TiPdGe in P-6m2 was studied in SCAN, where its electronic density of states near the Fermi level (within about 0.2 eV) equals 0.435 states/eV per atom and its mean Fermi velocity ⟨v_F⟩ equals 4.140 10⁵ m/s.
Within DFT (r2SCAN), RuCo4Ni(0 1 0) in Amm2 (7.5 Å film) is found to have an electronic density of states near the Fermi level (within about 0.2 eV) of 0.801 states/eV per atom, a DOS spin polarization near E_F of -52.55 % and a largest on-site spin moment of 2.186 μB.
YZr2Rh in P4mm was studied in MS-PBEl, where its electronic density of states near the Fermi level (within about 0.2 eV) equals 1.224 states/eV per atom and its mean Fermi velocity ⟨v_F⟩ equals 2.557 10⁵ m/s.
Within optB88-vdW, Si7C in P-4m2 (+1% biaxial strain in the (001) plane, other dimensions held) is found to have an electronic density of states near the Fermi level (within about 0.2 eV) of 0.026 states/eV per atom, a strain-induced change in total energy of 2.506 meV atom⁻¹ and a mean in-plane normal stress in the tension-positive convention of 2.147 GPa.
Within DFT (r2SCAN), TiPd3 in Pmmn (-1.5% biaxial strain in the (001) plane) (remark: doubtful: the average over energy may be far from the value at the Fermi level itself, and can even change the other way) is found to have an electronic density of states near the Fermi level (within about 0.2 eV) of 0.463 states/eV per atom.
Within DFT (r2SCAN), EuPt in P6_3/mmc is found to have an electronic density of states near the Fermi level (within about 0.2 eV) of 2.910 states/eV per atom, a mean Fermi velocity ⟨v_F⟩ of 0.669 10⁵ m/s, a DOS spin polarization near E_F of 90.89 %, a Hill-averaged shear modulus G_H of 28.25 GPa, an E_VRH of 75.25 GPa and an elastic stiffness c11 of 100.0 GPa.
Within WC, CaAgIn in I4/mmm (on the lattice of CaMgIn) is found to have an electronic density of states near the Fermi level (within about 0.2 eV) of 0.611 states/eV per atom.
Within hybrid DFT (HSE06), ZnGe3C2 in P3m1 (remark: doubtful) is found to have an electronic density of states near the Fermi level (within about 0.2 eV) of 0.276 states/eV per atom.
Within DFT (PBEsol), RuCo3Al4 in P4/mmm is found to have an electronic density of states near the Fermi level (within about 0.2 eV) of 0.393 states/eV per atom, a Hill-averaged shear modulus G_H of 125.7 GPa, an E_VRH of 311.5 GPa, an elastic stiffness c11 of 331.7 GPa, an elastic stiffness c12 of 129.1 GPa and an elastic stiffness c13 of 129.9 GPa.
Within optB88-vdW, NbMoN2 in Pnnm is found to have an electronic density of states near the Fermi level (within about 0.2 eV) of 0.450 states/eV per atom.
Within vdW-DF3-opt2, YTaGe in I4/mmm is found to have an electronic density of states near the Fermi level (within about 0.2 eV) of 1.042 states/eV per atom.
Within hybrid DFT (HSE06), In2GaNSb2 in P3m1 (+3% biaxial strain in the (11-20) plane, other dimensions held) is found to have an electronic density of states near the Fermi level (within about 0.2 eV) of 0.133 states/eV per atom.
Within DFT (r2SCAN), LuCr4C4 in I4/m is found to have an electronic density of states near the Fermi level (within about 0.2 eV) of 0.773 states/eV per atom.
NbPtGe(0 0 1) in Pnma (11.2 Å film) was studied in DFT (PBEsol), where its electronic density of states near the Fermi level (within about 0.2 eV) equals 0.657 states/eV per atom.
Hf2AgCu in P4/mmm was studied in rMS-RPBEl, where its electronic density of states near the Fermi level (within about 0.2 eV) equals 1.023 states/eV per atom and its mean Fermi velocity ⟨v_F⟩ equals 4.224 10⁵ m/s.
HfPt2Ga in P6_3/mmc (+1.5% biaxial strain in the (11-20) plane, other dimensions held) was studied in HISS, where its electronic density of states near the Fermi level (within about 0.2 eV) equals 0.268 states/eV per atom, its strain-induced change in total energy equals 10.73 meV atom⁻¹ and its mean in-plane normal stress in the tension-positive convention equals 6.560 GPa.
Within WC, Mg3Lu4Al in P4/mmm (on the lattice of Mg3Sc4Al) is found to have an electronic density of states near the Fermi level (within about 0.2 eV) of 0.824 states/eV per atom.
AcFeO6Cl in P312 was studied in DFT (PBEsol), where its electronic density of states near the Fermi level (within about 0.2 eV) equals 0.381 states/eV per atom, its DOS spin polarization near E_F equals -98.54 % and its largest on-site spin moment equals 1.606 μB.
Co2Fe3 in C2/m (+2.4% biaxial strain in the (001) plane, other dimensions held) was studied in N12, where its electronic density of states near the Fermi level (within about 0.2 eV) equals 0.882 states/eV per atom, its DOS spin polarization near E_F equals -67.70 %, its largest on-site spin moment equals 2.552 μB, its strain-induced change in total energy equals 16.81 meV atom⁻¹ and its mean in-plane normal stress in the tension-positive convention equals 10.27 GPa.
SmNaO2 in R-3m (on the lattice of SmCuO2) was studied in DFT (PBEsol), where its electronic density of states near the Fermi level (within about 0.2 eV) equals 1.333 states/eV per atom, its mean Fermi velocity ⟨v_F⟩ equals 0.625 10⁵ m/s, its DOS spin polarization near E_F equals 99.21 % and its largest on-site spin moment equals 4.973 μB.
ZrCoGe2 in P4/nmm was studied in DFT (r2SCAN), where its electronic density of states near the Fermi level (within about 0.2 eV) equals 0.458 states/eV per atom.
Within WC, Ir2NiCuAl4 in Amm2 is found to have an electronic density of states near the Fermi level (within about 0.2 eV) of 0.311 states/eV per atom.
Pt5Ni4Cu(1 1 0) in P4/mmm (7.6 Å film) was studied in DFT (LDA), where its electronic density of states near the Fermi level (within about 0.2 eV) equals 1.688 states/eV per atom, its DOS spin polarization near E_F equals -42.73 % and its largest on-site spin moment equals 0.653 μB.